DFT results

BeSe (P63/mmc) by an estimate of the branch point (r2SCAN) → charge neutrality level (CNL) measured from the top of the valence band 0.43 eV
NaBr7 (P-1, No. 2) by r2SCAN+rVV10 → principal EFG component Vzz at the Na site 0.72 ×10²¹ V/m², (Vxx − Vyy)/Vzz at the Na site 0.35, absolute value of eQV_zz/h at the sodium nucleus 1.82 MHz, highest Na NQR frequency 0.926 MHz
BaCaSn (P-62m) by r2SCAN → real permittivity ε′ at 633 nm 6.0, ε2 at 633 nm 20
TbRuSi (Pnma) by r2SCAN → ħΩ_p 2.9 eV, ⟨v_F²⟩^(1/2) 0.27 ×10⁶ m/s, spin-summed Fermi-level DOS 0.80 per eV per atom, λep 0.57, electron–phonon transport coupling constant λtr 0.57, median phonon energy weighted by α_tr²F(ω)/ω 16 meV
K3Cd2SbO6 (C2/m, No. 12) by r2SCAN → conduction-band effective mass 0.35 m₀
PbRuF5 (C2/c, No. 15) by r2SCAN shifted to the HSE06 gap → calculated offset of the absorption onset above the band gap 0.94 eV, direct absorption edge (α = 10 μm⁻¹) 3.72 eV, 589 nm absorption coefficient due to k-conserving transitions 0.00 per μm, ideal PCE at 0.5 μm absorber thickness (direct transitions only) 3.0 %
LiH2N (C2/c), sheet, 1 layer by r2SCAN+D3(BJ) → cleavage energy 0.30 J m⁻²
SbSe2 (C2/m, No. 12), interstitial H, under the most favorable growth conditions for the defect by r2SCAN+rVV10 with HSE06 band edges → formation energy (charge +1, Fermi level at VBM) 0.64 eV, formation energy (charge -1, Fermi level at VBM) 1.75 eV
Sc5Pt4Sn (P4/mmm, No. 123) by r2SCAN → Drude plasma energy ħΩ_p 4.89 eV, rms band velocity at the Fermi level 5.49 ×10⁵ m/s, ρλ 12.8 ×10⁻¹⁶ Ω m², minimum unscreened plasma frequency 2.41 eV, maximum plasma frequency 5.74 eV, ρ × λ (best axis) 9.73 ×10⁻¹⁶ Ω m²
Ta2MoPd (Fm-3m, No. 225) by PET-OMat-S (machine-learned potential) → K0 207 GPa
B (Pnnm) by derived from AMSET without the carriers' screening of phonons (r2SCAN's bands fitted to HSE06's, with spin-orbit coupling), and from the phonons' Boltzmann equation (r2SCAN) → ZT_max (p-type, T = 900 K, κph scaled from 300 K) 0.374
La2Zn4Al3Sn (P-4m2) by r2SCAN → average Bader charge of La 1.42 e, average Bader charge of Zn -1.00 e, average Bader charge of Al 0.58 e, average Bader charge of Sn -0.58 e